r²SCAN shifted to the HSE06 gap run on SnZnCu2Se3S (P1, no. 1) finished: calculated onset above band gap = 0.04 eV, onset of direct absorption at 10 per μm = 1.80 eV, direct absorption at 589 nm = 27 per μm, efficiency of an ideal solar cell 0.5 μm thick by direct absorption = 29.0 %